Computed values

Compound  Space group  System  Functional  Widening of HSE06's gap by G0W0 [eV]
Si3As2  P63/mmc  start: HSE06  derived from G0W0 from HSE06  0.48
Cs₄TeS₅  P2₁/m  start: HSE06  derived from G0W0 from HSE06  1.29